Computed values

r2SCAN with HSE06 band edges run on indium disilicate (In2Si2O7) (#12), aluminum on the silicon site, at the defect's most favorable μ limit (remark: further charges may be stable) finished: formation energy with the Fermi level at midgap = 1.25 eV
HSE06 hybrid DFT run on PS3TeY (#2) finished: theoretical minimum direct band gap = 1.68 eV, theoretical band gap including spin-orbit coupling = 1.55 eV, theoretical direct band gap with SOC = 1.67 eV
r2SCAN+rVV10 run on KGaGe2F8 (P-1) finished: energy separation between the two highest valence bands = 0.85 eV
r2SCAN meta-GGA run on Ba3Mo4O16Sr (#1), (01-1)-oriented surface, BaSr-terminated, with 2 O beneath, from the bulk band edges finished: E_vac − E_VBM = 6.15 eV
r2SCAN meta-GGA run on Al8PtY2 (#123) finished: interband imaginary permittivity ε″ at 3 eV = 19, interband imaginary permittivity ε″ at 5 eV = 9.0
SevenNet-0 (machine-learned potential) run on Ge8Pb3Sn (#25), at 1.5 gigapascals (remark: doubtful: it relaxed to a cell whose proportions differ from the given one's by over 8%; without LO-TO splitting) finished: ω_max(Γ) = 218 cm-1
HSE06+BSE run on barium nickelate (BaNiO3) (#186), (10-10) plane strained biaxially by -1% finished: photon energy of the first optically allowed exciton resonance = 2.672 eV
r2SCAN meta-GGA run on AgAu4Sr (#216) finished: interband imaginary permittivity ε″ at 3 eV = 7.2, interband imaginary permittivity ε″ at 5 eV = 3.6